Computed values

[PBEsol] Si(001) + 1 F + 1 Ge + 1 H − 1 Si (structure 661914): energy relative to the starting structure = -3.84 eV
[PBEsol] HfO2: polar orthorhombic HfO2 with 1 C and 1 Zr added, and 1 Hf and 2 O removed, in charge state +2, structure 55b189: energy relative to the starting structure = -0.64 eV
[r2SCAN] Ru: the Ru(0001) surface with 1 C, 1 Ru and 3 H added, structure 5bfcaf: energy relative to the starting structure = -0.59 eV
[PBEsol] SiO2: α-quartz with 3 C and 1 H added, and 3 Si removed, in charge state +1, structure c84de7: energy relative to the starting structure = -9.79 eV
[PBEsol] MoS2: monolayer MoS2 with 1 C and 1 H added, and 3 S removed, structure f3ffe8: energy relative to the starting structure = 0.36 eV